DFT results

| formula | space group | case | measured | method | remark | result |
|---|---|---|---|---|---|---|
| BSeCl | Amm2, no. 38 | ε = +2% along [010], all other strain components zero | - | PET-OMAD-S+D3(BJ) (machine-learned potential) | doubtful: it relaxed to a cell whose proportions differ from the given one's by over 8%; without LO-TO splitting | top optical phonon 990 cm-1 |
| BiIn3S4 | Cc | holes | - | r²SCAN + spin-orbit coupling | The undoped crystal's own electrons and holes change the coefficient by 10 μV/K or more up to 10¹⁸ per cm³ at 600 K and up to 10¹⁹ at 900 K, and the second set's often at heavier doping and lower temperature too. Those values, of which some even have their sign reversed, hang on the gap, and on giving electrons and holes the same relaxation time. r2SCAN usually makes a gap too narrow. HSE06 gives these bands a gap of 1.05 eV | Seebeck coefficient at 600 K (doping 1e+18 per cm³) 660 μV/K; Seebeck coefficient at 600 K (doping 1e+19 per cm³) 475 μV/K; Seebeck coefficient at 600 K (doping 1e+20 per cm³) 280 μV/K; Seebeck coefficient at 600 K (doping 1e+21 per cm³) 98 μV/K |
| Na2ZnSiO4 | Pc | - | - | r2SCAN meta-GGA | - | elastic constant (C44) 48.9 GPa; elastic constant (C55) 49.4 GPa; elastic constant (C66) 23.8 GPa; elastic constant (C15) 1.2 GPa; elastic constant (C25) 2.3 GPa; elastic constant (C35) -2.3 GPa |
| intermetallic ScMn2Ga4 | I4/mmm, no. 139 | Hf incorporated on the Sc sublattice (Hf_Sc), on 1 of 4 sublattice sites | - | GGA-PBEsol | - | lattice constant a 6.321 Å; lattice constant c 5.112 Å; mean distance from the doped site to its 4 nearest neighbours 2.681 Å; change in volume per atom 0.197 % |
| strontium lanthanum selenide (SrLa2Se3) | P-3m1, no. 164 | - | - | r²SCAN+rVV10 | - | quadrupole coupling size (La) 1.12 MHz; highest NQR line (La) 0.239 MHz |
| silver iodide (AgI) | P63mc, no. 186 | - | AgI (cubic): density = 5.683 g/cm³ (303 K); AgI (phase not stated): cohesive energy = 453.23 kJ/mol (enthalpy of atomisation at 298 K), formation enthalpy = -62.3 kJ/mol (298 K) | r²SCAN+rVV10 | - | energy above hull 0.0 meV/atom; cohesive energy 2.58 eV/atom; density 6.13 g/cm³; formation energy with spin-orbit coupling -0.256 eV/atom |
| Zn2O(CN2) | P3m1 | - | - | r²SCAN+rVV10 | - | net moment 0.00 μB/atom |
| CdVSbO6 | P-31c, no. 163 | - | - | r²SCAN shifted to the HSE06 gap | - | onset of direct absorption at 1 per μm 3.15 eV; theoretical onset above band gap 0.23 eV; onset of direct absorption at 10 per μm 3.37 eV; direct absorption at 589 nm 0.00 per μm; efficiency of an ideal solar cell 0.5 μm thick by direct absorption 2.9 % |